Within r²SCAN+rVV10 with HSE06 band edges, a Bi4Si3O12(110) [I-43d]/TiS2(0001) [P-3m1] stack is found to have a valence offset (film less substrate) of -2.05 eV.

Within r²SCAN+rVV10 with HSE06 band edges, I-42d ZnCN2(110) on Cmc21 SrBi2Ta2O9(110) is found to have a valence offset (film less substrate) of 1.03 eV and a conduction offset (film less substrate) of 2.22 eV.

Within r²SCAN+rVV10 with dielectric-dependent hybrid r²SCAN band edges, a CdZnTe2(100) [P-4m2] [zincblende (110)]/HgCdTe2(100) [P-4m2] [zincblende (110)] stack, lattice match 3 (remark: not checked against measurements) is found to have a valence offset (film less substrate) of -0.22 eV and a conduction offset (film less substrate) of 1.09 eV.

a MgS(100) [Fm-3m]/FeS2(100) [Pa-3] stack was studied in r²SCAN+rVV10 with HSE06 band edges, where its valence offset (film less substrate) equals -0.437 eV and its conduction offset (film less substrate) equals 1.16 eV.

Within HSE06, an InP(110) [F-43m]/InGaP2(100) [P-4m2] [zincblende (110)] stack (remark: not checked against measurements) is found to have a valence offset (film less substrate) of 0.03 eV and a conduction offset (film less substrate) of -0.38 eV.

Within r²SCAN+rVV10 with HSE06 band edges, a CaTe(100) [Fm-3m]/Cu2HgSiTe4(001) [I-42m] stack is found to have a valence offset (film less substrate) of -0.39 eV and a conduction offset (film less substrate) of 0.94 eV.

Within r²SCAN+rVV10 with HSE06 band edges, a LiBr(100) [Fm-3m]/Si3Ge(110) [P-4m2] [diamond structure (100)] stack is found to have a valence offset (film less substrate) of -1.94 eV and a conduction offset (film less substrate) of 3.37 eV.

a WO3(001) [P4/nmm]/AgYTe2(001) [P-42_1m] stack was studied in r²SCAN+rVV10 with HSE06 band edges, where its valence offset (film less substrate) equals -2.10 eV and its conduction offset (film less substrate) equals -1.88 eV.

I-42d ZnGeP2(110) on F-43m DyNiSb(110) was studied in r²SCAN+rVV10 with HSE06 band edges (remark: 4f levels left out), where its valence offset (film less substrate) equals -0.493 eV and its conduction offset (film less substrate) equals 0.943 eV.

Within r²SCAN+rVV10 with HSE06 band edges, P41212 SiO2(001) on P2/c ScTaO4(010) is found to have a valence offset (film less substrate) of -0.480 eV and a conduction offset (film less substrate) of 1.28 eV.

a KMgH3(110) [Pm-3m]/CuInS2(101) [I-42d] stack, lattice match 2 was studied in r²SCAN+rVV10 with HSE06 band edges, where its valence offset (film less substrate) equals -1.30 eV and its conduction offset (film less substrate) equals 1.13 eV.

Within r²SCAN+rVV10 with HSE06 band edges, P63/mmc Sc2O2S(0001) on Fm-3m NaBr(100) is found to have a valence offset (film less substrate) of 0.930 eV and a conduction offset (film less substrate) of -1.16 eV.

Within r²SCAN+rVV10 with HSE06 band edges, Cmcm MgTi2O5(023) on Cmcm Ta3N5(023) is found to have a valence offset (film less substrate) of -1.91 eV and a conduction offset (film less substrate) of 0.30 eV.

a BaTiF6(01-12) [R-3m]/CdS(110) [F-43m] stack was studied in r²SCAN+rVV10 with HSE06 band edges, where its valence offset (film less substrate) equals -4.04 eV and its conduction offset (film less substrate) equals 0.48 eV.

Within r²SCAN+rVV10 with HSE06 band edges, a PtGeSe(010) [Pca2_1]/InP(100) [F-43m] stack is found to have a valence offset (film less substrate) of 0.0623 eV and a conduction offset (film less substrate) of -0.422 eV.

a CaSe(100) [Fm-3m]/SrZn2P2(0001) [P-3m1] stack was studied in r²SCAN+rVV10 with HSE06 band edges, where its valence offset (film less substrate) equals -0.90 eV and its conduction offset (film less substrate) equals 0.51 eV.

Within r²SCAN+rVV10 with HSE06 band edges, a CuScO2(10-10) [P6_3/mmc]/AlInN2(010) [Pmc2_1] [wurtzite (10-10)] stack is found to have a valence offset (film less substrate) of 0.337 eV and a conduction offset (film less substrate) of 1.47 eV.

Within r²SCAN+rVV10 with HSE06 band edges, an Al2O3(100) [C2/m]/MgSiAs2(100) [I-42d] stack is found to have a valence offset (film less substrate) of -4.21 eV and a conduction offset (film less substrate) of 0.671 eV.

P4mm BaTiO3(110) on Pca21 Bi2MoO6(100) was studied in r²SCAN+rVV10 with HSE06 band edges, where its valence offset (film less substrate) equals -0.05 eV and its conduction offset (film less substrate) equals 0.19 eV.

Within r²SCAN+rVV10 with HSE06 band edges, an AgAlO2(10-10) [P6_3/mmc]/CuInS2(101) [I-42d] stack is found to have a valence offset (film less substrate) of -1.53 eV and a conduction offset (film less substrate) of 0.162 eV.

Within r²SCAN+rVV10 with HSE06 band edges, P-4m2 CdZnTe2(100) [zincblende (110)] on P21/c Ag2SiS3(001) is found to have a valence offset (film less substrate) of 1.08 eV and a conduction offset (film less substrate) of 0.11 eV.

Within r²SCAN+rVV10 with HSE06 band edges, P4/nmm CaHBr(001) on I-4 Cu2ZnSnS4(001), fit 2 is found to have a valence offset (film less substrate) of -2.26 eV and a conduction offset (film less substrate) of 1.56 eV.

a HfO2(11-1) [P2_1/c]/YTaO4(11-1) [P2/c] stack was studied in r²SCAN+rVV10 with HSE06 band edges, where its valence offset (film less substrate) equals 0.57 eV and its conduction offset (film less substrate) equals 0.60 eV.

a ZnSe(110) [F-43m]/BaHCl(001) [P4/nmm] stack was studied in r²SCAN+rVV10 with HSE06 band edges, where its valence offset (film less substrate) equals 0.483 eV and its conduction offset (film less substrate) equals -1.61 eV.

a B6P(01-12) [R-3m]/Si(110) [Fd-3m] stack was studied in r²SCAN+rVV10 with HSE06 band edges, where its valence offset (film less substrate) equals -1.54 eV and its conduction offset (film less substrate) equals 0.543 eV.

Within r²SCAN+rVV10, F-43m GaAs(110) on F-43m SiGe(110) (remark: not checked against measurements) is found to have a valence offset (film less substrate) of -0.30 eV and a conduction offset (film less substrate) of -0.06 eV.

an IrF3(0001) [R-3c]/InF3(0001) [R-3c] stack was studied in r²SCAN+rVV10 with HSE06 band edges, where its valence offset (film less substrate) equals 4.26 eV and its conduction offset (film less substrate) equals 1.05 eV.

a MgO(100) [Fm-3m]/BaHfN2(001) [P4/nmm] stack was studied in r²SCAN+rVV10 with HSE06 band edges, where its valence offset (film less substrate) equals -1.84 eV and its conduction offset (film less substrate) equals 2.71 eV.

F-43m GaSb(110) on P-4m2 CdZnTe2(100) [zincblende (110)], fit 2 was studied in r²SCAN+rVV10 (remark: not checked against measurements), where its valence offset (film less substrate) equals 0.65 eV and its conduction offset (film less substrate) equals -0.17 eV.

Within r²SCAN+rVV10 with HSE06 band edges, an Ar(110) [Fm-3m]/BaSnO3(110) [Pm-3m] stack, lattice match 2 is found to have a valence offset (film less substrate) of -3.50 eV and a conduction offset (film less substrate) of 4.32 eV.

a CsH(100) [Fm-3m]/Ca3SnO(100) [Pm-3m] stack was studied in r²SCAN+rVV10 with HSE06 band edges, where its valence offset (film less substrate) equals -3.66 eV and its conduction offset (film less substrate) equals -0.68 eV.

a LiNbO2(0001) [P6_3/mmc]/Si2CN4(100) [Aea2] stack was studied in r²SCAN+rVV10 with HSE06 band edges, where its valence offset (film less substrate) equals 3.28 eV and its conduction offset (film less substrate) equals -0.125 eV.